Computed values

| Crystal | Symmetry | Case | Method | Result |
|---|---|---|---|---|
| V2P2O7 | #14 | element: V | harmonic phonons in HSE06 (as a correction to r2SCAN's, with PBEsol+U's Born charges) | upper-to-lower edge frequency ratio of the lowest phonon band gap (HSE06, 1 if no gap) 1.06; HSE06 zero-point energy 93.4 meV per atom; phonon entropy at 298 K calculated with the HSE06 hybrid functional 169 J/(mol K); heat capacity at 298 K in the harmonic approximation (HSE06) 178 J/(mol K); V phonon band center from HSE06 233 cm^-1; average force constant of vanadium (HSE06) 191 N/m |
| SrScO(BO3) | #62 | element: Sr | harmonic phonons in HSE06 (as a correction to r2SCAN's) | upper-to-lower edge frequency ratio of the lowest phonon band gap (HSE06, 1 if no gap) 1.04; HSE06 zero-point energy 84.3 meV per atom; phonon entropy at 298 K calculated with the HSE06 hybrid functional 122.5 J/(mol K); heat capacity at 298 K in the harmonic approximation (HSE06) 121.1 J/(mol K); Sr phonon band center from HSE06 150 cm^-1; average force constant of strontium (HSE06) 140 N/m |